According to r²SCAN, SrGaGeH in P3m1 has a powder SHG coefficient of 67.1 pm/V, a largest second-harmonic generation d coefficient for all-parallel polarisations of 87.7 pm/V and a Miller's delta of 0.035 pm/V.